Calculated properties

LaCuZn2Ga (space group Imm2, #44) by DFT-r2SCAN (remark: metallic, and in good metals electrons carry most of the heat) → ratio of bulk to shear moduli (K/G) 2.47, speed of longitudinal sound waves 4.23 km s⁻¹, transverse sound velocity 2.17 km s⁻¹, Debye-averaged speed of sound 2.43 km s⁻¹, Debye temperature T_D 272 K, minimum lattice thermal conductivity κ_min 0.67 W m⁻¹ K⁻¹